Formula  Space group  System  Functional  Midgap formation energy [eV]
Zn₃Se₂S  #9  nitrogen replacing selenium, Wyckoff 4a (0.38, 0.08, 0.13), at the chemical potential limit that most favors the defect  r2SCAN with HSE06 band edges  1.67
2H delafossite CuAlO₂  -  magnesium replacing copper, Δμ at the growth limit of lowest defect ΔH_f  r2SCAN with HSE06 band edges  3.05